Simulation summary

Q: What does r2SCAN meta-GGA give for Al₅CuRh₄ [P4/mmm]?
A: The energy above hull is 18 meV/atom, the cohesive energy is 5.35 eV/atom, the states at Fermi level is 0.21 per eV per atom, the unenhanced Sommerfeld coefficient is 5.0 mJ/(mol K²) and the density is 7.70 g/cm³.

Task: estimate the r2SCAN meta-GGA result for MgMn₅P₃ [Cmcm].
Answer: energy above hull 163 meV/atom, cohesive energy 3.53 eV/atom, states at Fermi level 0.29 per eV per atom, unenhanced Sommerfeld coefficient 6.21 mJ/(mol K²) and density 4.72 g/cm³

Task: estimate the r2SCAN+rVV10 result for BiTeU [P4/nmm].
Answer: energy above hull 0.0 meV/atom, cohesive energy 4.50 eV/atom, states at Fermi level 0.56 per eV per atom, unenhanced Sommerfeld coefficient 3.96 mJ/(mol K²), density 10.41 g/cm³ and formation energy with spin-orbit coupling -0.773 eV/atom

Q: What does r2SCAN meta-GGA give for CaGa2 [P63/mmc]?
A: The energy above hull is 0.0 meV/atom, the cohesive energy is 3.19 eV/atom, the states at Fermi level is 0.09 per eV per atom, the unenhanced Sommerfeld coefficient is 0.66 mJ/(mol K²) and the density is 4.74 g/cm³.